{"formula": "TiSiO4", "sg": "P-421m", "xc": "PBE", "ε∞ (isotropic average)": 5.890}
{"formula": "titanium disulphide (TiS₂)", "case": "2D sheet, parallel bilayer, S-on-Ti stacking", "xc": "vdW-DF2", "computed smallest direct gap [eV]": 0.478}
{"formula": "B20 PtAl", "sg": "P2₁3", "case": "at 3 GPa", "xc": "EAM (force field)", "mean atomic volume [Å^3/atom]": 15.0}
{"formula": "Cs₂NiO₃", "sg": "Cmcm", "xc": "r²SCAN+U", "ρ_calc [g cm⁻³]": 4.63, "energy relative to competing phases [meV/atom]": 91}
{"formula": "ScHfOs₂", "sg": "Fm3̄m", "case": "(311) face", "xc": "r2SCAN", "surface energy σ [J m⁻²]": 2.61}
{"formula": "Hf₂Pd", "sg": "I4/mmm", "case": "under biaxial strain of +1% in the (001) plane, other dimensions fixed", "xc": "PBEsol", "N(E) within ~0.2 eV of EF [states/eV per atom]": 0.600, "mean magnitude of the group velocity on the Fermi surface [10⁵ m/s]": 4.823, "intraband plasma frequency ωp (isotropic average) [eV]": 4.669, "free-carrier plasma energy in the ab plane [eV]": 4.729, "Drude plasma frequency for light polarized along c [eV]": 4.546, "directionally averaged resistivity–mean free path product [10⁻¹⁶ Ω m²]": 12.32}
{"formula": "Cs2SrTa2O7", "sg": "I4/mmm", "xc": "r2SCAN", "heat of formation [eV atom⁻¹]": -2.96}
{"formula": "LuPd₂Si₂", "sg": "I4/mmm", "xc": "PET-OMAD-S (machine-learned potential)", "remark": "without LO-TO splitting", "top zone-centre optical mode [cm-1]": 475}
{"formula": "ordered K₀.₂₅Na₀.₇₅Br", "sg": "Pm3̄m", "xc": "PET-OMAD-S (machine-learned potential)", "bulk modulus K [GPa]": 20}
{"formula": "NaCuS", "sg": "Pnma", "xc": "r²SCAN+rVV10", "ρ_calc [g cm⁻³]": 4.20, "energy relative to competing phases [meV/atom]": 61, "crystal binding energy relative to isolated atoms [eV atom⁻¹]": 3.52}
{"formula": "KCrVF₆", "sg": "Pmmm", "xc": "r²SCAN+U", "heat of formation [eV atom⁻¹]": -3.06}
{"formula": "AuAg₂In", "sg": "P3̄m1", "xc": "PBEsol+D3(BJ)", "heat of formation [eV atom⁻¹]": 0.00}
{"formula": "Na₂Li₂TiS₄", "sg": "I4̄2m", "xc": "HSE06", "computed minimum vertical gap between the valence and conduction bands [eV]": 3.97}
{"formula": "Sc₂Pt", "sg": "Pnma", "xc": "r2SCAN", "ρ_calc [g cm⁻³]": 7.75, "energy relative to competing phases [meV/atom]": -69, "crystal binding energy relative to isolated atoms [eV atom⁻¹]": 5.63, "density of states at the Fermi level [per eV per atom]": 0.96}
{"formula": "CoRhAl₃", "sg": "P3m1", "xc": "r2SCAN", "heat of formation [eV atom⁻¹]": -0.61}
{"formula": "PbSi2C3", "sg": "P63mc", "xc": "PBEsol", "heat of formation [eV atom⁻¹]": 0.53}
{"formula": "IrPt", "sg": "R-3m", "xc": "LDA", "N(E) within ~0.4 eV of EF [states/eV per atom]": 1.252}
{"formula": "chlorine(IV) oxide (ClO₂)", "sg": "Pbca", "xc": "r²SCAN+D4", "computed energy gap [eV]": 1.00}
{"formula": "NbMnBe", "sg": "P6̄2m", "xc": "PBEsol+DMFT at 600 K with a fixed double counting", "relative DMFT spectral weight of the magnetic ions at the poorer gap edge (taken as 0 for no gap or a gap set by a wide band) [%]": 0.0, "mean persistent Mn moment (DMFT) [Bohr magnetons]": 1.2}
{"formula": "Rb₂PtC₂", "sg": "P3̄m1", "case": "biaxial ε∥ = -1.5%, (0001) plane", "xc": "PBEsol", "average electron effective mass [m_0]": 0.28}
{"formula": "SrLaCu₄", "sg": "P6/mmm", "xc": "r2SCAN", "heat of formation [eV atom⁻¹]": -0.11}
{"formula": "3R-calcium disilicide", "case": "at 1 GPa", "xc": "PBE", "N(E) within ~0.2 eV of EF [states/eV per atom]": 0.229, "mean magnitude of the group velocity on the Fermi surface [10⁵ m/s]": 4.026}
{"formula": "Li₅VO₂F₄", "sg": "C2/m", "xc": "r²SCAN+U", "ρ_calc [g cm⁻³]": 3.21, "energy relative to competing phases [meV/atom]": 4}
{"formula": "NaCa3Cu2O6", "sg": "Cm", "case": "wavelength: 633, thickness: 10", "xc": "PBEsol", "CIELAB b*": 9, "C*ab": 9, "solar absorptance αs (flat surface) [%]": 70, "visible light transmittance of a film 10 nm thick [%]": 81, "hyperbolic bandwidth [eV]": 1.47, "difference in reflectivity between polarization directions at a wavelength of 633 nm [points]": 31}